| Crystal | Symmetry | Method | Result |
|---|---|---|---|
| Sb4Se3 | R-3m | r2SCAN+D3(BJ) | volume of the conventional unit cell (hexagonal axes, 21 atoms) 596.1 Å³; volume per atom 28.39 Å³ |
| triclinic Cs$_2$Rb$_3$KTa$_2$O$_8$ | P1 | PBE0 | unit cell volume (16 atoms) 373.6 Å³ |